Computed values

With r2SCAN, we obtain for RbPbLu4Te4 (P-3m1, #164) a bulk modulus of 45 GPa. With r2SCAN, we obtain for GaInN2 (P3m1, #156) a bulk modulus of 160 GPa. Calculations on Mg3CdS4 (P-43m) with r2SCAN yield a bulk modulus of 60 GPa. Calculations on GeC (R-3m) (+1.2% uniaxial strain along [0001]) with PBEsol yield a bulk modulus of 155 GPa.